crystal & space group & system & method & metastable ε(-1/-2) − E$_{v}$ [eV] & metastable ε(-2/-3) − E$_{v}$ [eV] \\
\hline
ordered Hf$_{0.5}$Zr$_{0.5}$O$_{2}$ & Pc, monoclinic & Mg at the Hf position adjacent to Y at the Zr position, ordered arrangement of the alloy atoms & r2SCAN & 0.42 & 0.63 \\